1. Y2AuO2 [I4/mmm]: DFT-PBEsol density of states within about 0.2 eV of the Fermi energy 0.187 states/eV per atom, G_Hill 35.01 GPa, Hill-averaged Young's modulus 93.41 GPa, C11 161.5 GPa, C12 84.33 GPa, C13 53.32 GPa